When ScFeC2 (space group P4/nmm, No. 129) is calculated with r²SCAN, the phonon entropy Sph(50 K) is 2.0 J/(mol K), the phonon entropy Sph(100 K) is 11.6 J/(mol K), the phonon entropy Sph(200 K) is 40.8 J/(mol K), the phonon entropy Sph(298 K) is 67.2 J/(mol K), the phonon entropy Sph(600 K) is 125.2 J/(mol K) and the phonon entropy Sph(1000 K) is 173.2 J/(mol K).